Calculated properties

[DFT (PBE)] cesium iodide (CsI) [Fm-3m]: volume of the conventional unit cell (8 atoms) = 484.3 Å³
[DFT (r2SCAN)] FeZnSb2 [P-3m1]: volume of the conventional unit cell = 82.64 Å³, number of atoms in the cell = 4